crystal; symmetry; functional; small-sphere absorption in water over the 400–700 nm range [μm²/μm³]; small-sphere absorption in water over the 700–1350 nm range [μm²/μm³]
SrMgIn3; I-4m2; r2SCAN; 12; 5.1
TaAl; Cmmm; r2SCAN; 17; 4.1
NbRuRhGe; I-4m2; r2SCAN; 7.2; 2.9
Ca2Pd3AgGe4; P-4m2; r2SCAN; 38; 3.9
FeNi6As; P4/mmm; r2SCAN; 14; 3.0
Mg2TaAlB8; P6/mmm; r2SCAN; 21; 7.5
Mg5Rh6Ga; Immm; r2SCAN; 23; 6.7
MoRh6Pd; P4/mmm; r2SCAN; 6.8; 2.0
Pd2Au3Bi2; P-1; r2SCAN; 15; 4.6
SrCaPd4Sn2; P-6m2; r2SCAN; 33; 7.8
Sr2MgPt4Si3; P-4m2; r2SCAN; 27; 6.9
half-Heusler MgNiBi; F-43m; r2SCAN; 12; 12
YAgIn5; P4/mmm; r2SCAN; 13; 3.4
Sc2MgPd4Sn; R-3m; r2SCAN; 24; 5.5
Ti8C3N3S2; P-3m1; r2SCAN; 20; 4.6
ScNi2Ge2Si; I4/mmm; r2SCAN; 14; 6.6
Sc3RhGa3Ge2; P-62m; r2SCAN; 9.3; 3.4
Sc2Sb; I4/mmm; r2SCAN; 12; 9.1
La3Te2S2; C2/m; r2SCAN+rVV10; 4.0; 7.8
MgV6Ge6; P6/mmm; r2SCAN; 13; 5.7
LaPt2Ga; Pnma; r2SCAN; 14; 5.0
BiRhS2; P3m1; r2SCAN+rVV10; 14; 5.0
ZrCoIrIn; F-43m; r2SCAN; 8.3; 5.7
Mg3Ni2AuIn3; P-62m; r2SCAN; 11; 4.6